Simulation summary

β-Sr2SiO4 (space group #14), neutral vacancy on the Si sublattice, Si-rich; r²SCAN; net magnetic moment change Δμ: 0.0 μ_B
BaCrF6 (space group #12), neutral vacancy on the Ba sublattice, Ba-rich; r²SCAN+U; net magnetic moment change Δμ: -2 μ_B